Calculated properties

- AgNiS2 (space group R-3m): r²SCAN 4d-projected electron count per Ag site in the occupied bands 9.7, centre of gravity of the occupied Ag 4d states with respect to the Fermi energy -4.31 eV, 3d-projected electron count per Ni site in the occupied bands 8.5, centre of gravity of the occupied Ni 3d states with respect to the Fermi energy -2.90 eV, 3p-projected electron count per S site in the occupied bands 4.6, centre of gravity of the occupied S 3p states with respect to the Fermi energy -3.93 eV
- CaZnF4 (space group I41/amd): r²SCAN 3d-projected electron count per Zn site in the occupied bands 9.9, DOS-weighted average of E − E_VBM over occupied Zn 3d states -2.67 eV, 2p-projected electron count per F site in the occupied bands 5.8, DOS-weighted average of E − E_VBM over occupied F 2p states -1.82 eV